First-principles data

* TiSi2O6 (space group P-31m): r2SCAN meta-GGA volume of the conventional unit cell 77.48 Å³, number of formula units Z 1, volume per atom 8.608 Å³
* BaSrTiSnO6 (space group F-43m): DFT (PBEsol) volume of the conventional unit cell (40 atoms) 518.2 Å³
* AlCu2Ca (space group R-3m): DFT-LDA volume of the conventional unit cell (hexagonal axes, 12 atoms) 218.1 Å³, volume per atom 18.18 Å³
* Nb2TiZrN5 (space group Cm): r2SCAN meta-GGA volume of the conventional unit cell (18 atoms) 205.7 Å³